Calculated properties

tetragonal Cd₄HgTe₅ (I-4m2, No. 119) by DFT-PBEsol -> unit-cell volume (20 atoms) 684.6 Å³, volume per atom 34.23 Å³
tetragonal Ag₂TiCl₆ (P4₂/mnm, No. 136) by r²SCAN+U+rVV10 -> unit-cell volume (Z = 2) 423.9 Å³
In12P6As3BiSb2 (P1) by DFT-PBEsol -> unit-cell volume (24 atoms) 684.1 Å³
orthorhombic HfTiB₄ (Immm, No. 71) by DFT-r2SCAN -> unit-cell volume 111.1 Å³, number of formula units Z 2
orthorhombic RbY(TeO₃)₂ (Pnma, No. 62) by DFT-r2SCAN -> unit-cell volume 727.2 Å³, number of atoms in the cell 40, volume per atom 18.18 Å³
tetragonal HfVO₄ (P-4m2, No. 115) by RPBE -> unit-cell volume (Z = 1) 64.91 Å³
tetragonal ZrTiMoCo (P4mm, No. 99) by PET-OMat-S (machine-learned potential) -> unit-cell volume 63.83 Å³, number of atoms in the cell 4, volume per atom 15.96 Å³
tetragonal BaNiAuP (P4/nmm, No. 129) by DFT-r2SCAN -> unit-cell volume (8 atoms) 173.5 Å³, volume per atom 21.68 Å³
Ti2Pd2In (P4/mbm) by DFT-r2SCAN -> unit-cell volume 170.3 Å³, number of atoms in the cell 10
tetragonal SiO₂ (I-4m2, No. 119) by r²SCAN+rVV10 -> unit-cell volume 371.5 Å³, number of formula units Z 8
cubic CuF (F-43m, No. 216) by PET-OMat (a learned potential that was trained on PBE), at its own relaxed structure and not DFT's -> unit-cell volume (8 atoms) 114.2 Å³
V2CN (P4/mmm) by PET-OMat-S (machine-learned potential) -> unit-cell volume (Z = 1) 35.55 Å³, volume per atom 8.888 Å³
cubic Cd₄OS₃ (P-43m, No. 215) by DFT-r2SCAN -> unit-cell volume (8 atoms) 182.0 Å³, volume per atom 22.75 Å³
monoclinic BaSr₂Y₂Cu₂PtO₁₀ (Cm, No. 8) by r²SCAN+U -> unit-cell volume 495.7 Å³, number of atoms in the cell 36
Sc2Hf2C3Cl2 (P-3m1) by DFT-r2SCAN -> unit-cell volume (9 atoms) 140.9 Å³
orthorhombic V₅Mn₂Zn₃ (Pmm2, No. 25) by DFT-r2SCAN -> unit-cell volume 1084 Å³, number of formula units Z 8
tetragonal LaTiO₃ (I4/mcm, No. 140) by DFT-r2SCAN -> unit-cell volume (Z = 4) 243.8 Å³, volume per atom 12.19 Å³
tetragonal MnFePtCo (P4mm, No. 99) by DFT-PBE -> unit-cell volume 52.82 Å³, number of formula units Z 1
tetragonal TiNbGa₆ (P4/mmm, No. 123) by r²SCAN+rVV10 -> unit-cell volume 123.2 Å³, number of atoms in the cell 8
triclinic Al₅Ga₃O₁₂ (P1, No. 1) by r²SCAN+D4 -> unit-cell volume (20 atoms) 172.5 Å³, volume per atom 8.627 Å³
cubic Ac₂CrH₆ (Fm-3m, No. 225) by DFT-r2SCAN -> unit-cell volume (36 atoms) 454.7 Å³
tetragonal K₂NaIrCl₆ (I4/m, No. 87) by r²SCAN+rVV10 -> unit-cell volume 488.8 Å³, number of atoms in the cell 20
CuAg2Zn5 (I4/mmm) by DFT-r2SCAN -> unit-cell volume 229.6 Å³, number of formula units Z 2
monoclinic LaAlS₂ (Pm, No. 6) by DFT-HSE06 -> unit-cell volume (4 atoms) 88.49 Å³, volume per atom 22.12 Å³